Computed values

When Sc6Fe2Rh (Immm) is calculated with DFT (r2SCAN), the magnetic moment per atom is 0.00 μB/atom.
We ran DFT (r2SCAN) on V2CoPt (P4/mmm) and found that its vanadium electric field gradient (V_zz) is 1.79 ×10²¹ V/m², its EFG asymmetry parameter η at the V site is 0.69, its size of the V NMR quadrupolar coupling C_Q is 2.25 MHz, its highest zero-field quadrupole resonance frequency of the V nuclei is 0.458 MHz, its cobalt electric field gradient (V_zz) is 1.63 ×10²¹ V/m² and its EFG asymmetry parameter η at the Co site is 0.00.
We ran DFT (PBEsol) on Zr2TiFe3 (R-3m) (remark: without LO-TO splitting) and found that its highest Γ-point phonon frequency is 340 1/cm.
When Rb2GaAlTe4 (Fddd) is calculated with r²SCAN+rVV10, the average Bader volume of Rb is 32.0 Å³, the average Bader volume of Ga is 17.4 Å³, the average Bader volume of Al is 7.9 Å³ and the average Bader volume of Te is 53.5 Å³.
We ran DFT (r2SCAN) on La2Zn2Ge (C2/m) and found that its calculated density is 6.32 g/cm^3.
When LaGaGe2 (P4/mmm) is calculated with DFT (r2SCAN), the atomic volume is 21.9 Å3/atom.
We ran vdW-DF-cx on L12 Fe3Ga (sheared by +1.5% between the [001] and [110] axes) and found that its magnetic moment per atom is 1.71 μB/atom.
We ran DFT (r2SCAN) on HfPd8In2 (C2/m) and found that its absorptive part of the interband relative permittivity at 0.5 eV is 91, its absorptive part of the interband relative permittivity at 0.75 eV is 58, its absorptive part of the interband relative permittivity at 1 eV is 35, its absorptive part of the interband relative permittivity at 1.25 eV is 27, its absorptive part of the interband relative permittivity at 1.5 eV is 22 and its absorptive part of the interband relative permittivity at 2 eV is 20.
When a (100) slab of Ga5As4Sb (I-4m2) (8.1-Å-thick slab) is calculated with HISS, the E_vac − E_CBM is 3.74 eV.
We ran r²SCAN+rVV10 on Sr2CaP2 (Cmc21) and found that its splitting of the top two valence bands is 0.03 eV.
We ran DFT (r2SCAN) on LiAc2PtO6 (P21/c) and found that its local magnetic moment on Pt is 0.33 Bohr magnetons.
When HfZrSbP (P-3m1) is calculated with DFT (r2SCAN), the hafnium electric field gradient (V_zz) is -5.85 ×10²¹ V/m², the EFG asymmetry parameter η at the Hf site is 0.00, the size of the Hf NMR quadrupolar coupling C_Q is 477 MHz, the highest zero-field quadrupole resonance frequency of the Hf nuclei is 102 MHz, the zirconium electric field gradient (V_zz) is -1.57 ×10²¹ V/m² and the EFG asymmetry parameter η at the Zr site is 0.00.